Simulation summary

compound, space group, theory, remark, result
FeO, P321, r2SCAN+U, -, unit cell volume 121.8 Å³; number of atoms in the cell 12
RuHfK2O6, Fm-3m, GGA-PBEsol, doubtful, unit cell volume (40 atoms) 500.7 Å³
In2Se3, I41/amd, r2SCAN+rVV10, -, unit cell volume (80 atoms) 2182 Å³
Ti2Hf3N5, R-3m, GGA-PBE, -, unit cell volume (hexagonal axes) 327.0 Å³; number of formula units Z 3; volume per atom 10.90 Å³
RuLa2Ca, R-3m, HSE, -, "unit cell volume (hexagonal axes, Z = 3) 434.9 Å³"
WVNbTa, F-43m, MACE-MPA-0 (machine-learned potential), -, unit cell volume 263.3 Å³; number of formula units Z 4
GaB2As3, Imm2, GGA-PBE, -, unit cell volume 201.7 Å³; number of formula units Z 2; volume per atom 16.81 Å³
Ga3PtAg3Ge2, P-62m, SCAN+rVV10, -, unit cell volume 154.6 Å³; number of formula units Z 1
Hf2TaNbC4, P2/m, GGA-PBEsol, -, unit cell volume 92.28 Å³; number of atoms in the cell 8
CoY4LaI8, P4/m, r2SCAN+U+rVV10, -, unit cell volume 551.0 Å³; number of atoms in the cell 14
chromium(III) nitride, I4/m, r²SCAN, -, unit cell volume 175.4 Å³; number of formula units Z 8
Sn3InIr4La2, P-4m2, r²SCAN, -, unit cell volume (Z = 1) 219.1 Å³